r2SCAN+rVV10 predicts that Ba₂Ge₂Bi [Cmmm] has a resistivity × MFP, worst axis of 43.0 ×10⁻¹⁶ Ω m².